Computed values

Task: estimate the a test of r2SCAN's magnetic order (no splitting calculated) result for monoclinic CrSc2MnO6 (space group No. 14).
Answer: mean altermagnetic splitting in HSE06 0.000 eV

Q: What does a test of r2SCAN's magnetic order (no splitting calculated) give for monoclinic V2CaO5 (space group No. 15)?
A: The mean altermagnetic splitting in HSE06 is 0.000 eV.